Formula  Space group  Functional  Result
rhombohedral Al1 In4 P4 Sb1  R3m  PET-MAD-S 1.6 (machine-learned potential)  unit-cell volume (hexagonal axes) 787.0 Å³; number of atoms in the cell 30
cubic Cl6 Cs2 Th1  Fm-3m  GGA-PBEsol  unit-cell volume 1222 Å³; number of formula units Z 4
monoclinic Ge1 O6 Si1 Sr2  P21  rigid-ion Morse (force field)  unit-cell volume (20 atoms) 310.7 Å³
InGa2N2Sb  Imm2  BEEF-vdW  unit-cell volume 239.3 Å³; number of formula units Z 2